Calculated properties

MACE-MPA-0 (machine-learned potential) gives tetragonal strontium nickel molybdate (remark: not the ground state) a conventional cell volume (20 atoms) of 254.6 Å³ and a volume per atom of 12.73 Å³.
PBEsol gives SnGe3 in P-4m2 a cell volume of 102.8 Å³, a number of formula units Z of 1 and a volume per atom of 25.70 Å³.
r2SCAN gives thallium metaborate (TlBO<sub>2</sub>) in P4<sub>1</sub>, #76 a unit cell volume (32 atoms) of 516.8 Å³.
rev-vdW-DF2 predicts that Se<sub>3</sub>TeTi<sub>2</sub> in P3m1, #156 has a unit cell volume (6 atoms) of 139.8 Å³ and a volume per atom of 23.31 Å³.